Calculated properties

Within r²SCAN, CaYAgIn (space group F-43m, no. 216) is found to have a calculated Eg of 0.00 eV.
Within HSE, Cs2InVBr6 (space group Fm-3m) is found to have a calculated Eg of 1.33 eV.
A random substitutional alloy of Lu2Ti1.8Sn0.2O7 (space group Fd-3m, no. 227) was studied in HSE (remark: The cell didn't keep the structure that is given, since the atoms of one kind of site moved 0.20 Å together, so its values are those of a distorted form), where its calculated Eg equals 4.58 eV.
RbMg3AuTe4 (space group R-3m, no. 166) was studied in HSEsol, where its calculated Eg equals 2.32 eV.
ordered Rb0.5Na0.5NpBr4 (space group P-1, no. 2) was studied in HSE, where its calculated Eg equals 3.22 eV.
In the lab, BaCu2SnSe4 (Ama2) shows a band gap of 1.8 eV. BaCu2SnSe4 (space group I222, no. 23) was studied in HSE, where its calculated Eg equals 1.33 eV.
Within PBEsol+SOC, LaZrPd2Sb2 (space group P-3m1, no. 164) is found to have a calculated Eg of 0.00 eV.
Within GW (G0W0@PBE), ordered ZnSn0.5Si0.5O3 (space group R3, no. 146) (on the lattice of Zn2SnGeO6) is found to have a calculated Eg of 3.23 eV.
Mg2Ti3O8 (space group P63mc, no. 186) was studied in HSE, where its calculated Eg equals 4.39 eV.
Measurements on Pt (phase not stated) find a band gap of 0 eV (a metal, no gap). Within r²SCAN+rVV10, Pt (space group P63/mmc, no. 194) is found to have a calculated Eg of 0.00 eV.
ZnNbF6 (space group C2/m) was studied in HSE, where its calculated Eg equals 2.32 eV.
Within HSE, Sr2SnSe2S2 (space group P21/m, no. 11) is found to have a calculated Eg of 2.36 eV.